Calculated properties

According to r2SCAN, Lu3Ir in Pnma has a unit-cell volume of 392.2 Å³ and a number of atoms in the cell of 16.